Simulation summary

rutile zinc fluoride (P4₂/mnm) by DFT-PBEsol → volume of the unit cell 69.51 Å³, number of atoms in the cell 6
Zr3Pd4P2As2 (I-42m) by DFT-HSE06 → volume of the unit cell 427.3 Å³, number of formula units Z 2, volume per atom 19.42 Å³
Mg4Te2I3Br (Cm) by r²SCAN+D3(BJ) → volume of the unit cell 601.9 Å³, number of formula units Z 2
Sr₂LaFeO₆ (Fm3̄m) by vdW-DF2 (remark: not the ground state) → volume of the unit cell 607.1 Å³, number of atoms in the cell 40
Ta2AsP (Imm2) by rSCAN → volume of the unit cell 132.2 Å³, number of formula units Z 2
RhCo (Amm2) by MACE-MPA-0 (machine-learned potential) → volume of the unit cell 154.2 Å³, number of atoms in the cell 12
K₂Na₂TiTe₄ (C222) by MACE-MPA-0+D3(BJ) (machine-learned potential) → volume of the unit cell (18 atoms) 662.0 Å³, volume per atom 36.78 Å³
Mg₂Ga₂O₅ (R3m) by SevenNet-l3i5 (machine-learned potential) → volume of the unit cell (hexagonal axes) 304.8 Å³, number of atoms in the cell 27
InGaAl₄Te₆ (Cm) by PET-OMAD-S+D3(BJ) (machine-learned potential) → volume of the unit cell 692.2 Å³, number of formula units Z 2, volume per atom 28.84 Å³
BaCrSe₃ (P2₁/c) by r²SCAN+rVV10 → volume of the unit cell (Z = 4) 551.6 Å³
RuNiRh (I4mm) by optB88-vdW → volume of the unit cell (6 atoms) 78.31 Å³, volume per atom 13.05 Å³
Hf5RhSb2 (I4/mcm) by MACE-MPA-0 (machine-learned potential) → volume of the unit cell (32 atoms) 659.9 Å³, volume per atom 20.62 Å³